We ran the RPA on a reaction (on r2SCAN's orbitals) on trigonal In2Se3 (P-3m1, #164) and found that its energy to give off solid Se by the RPA is 0.59 eV per Se atom.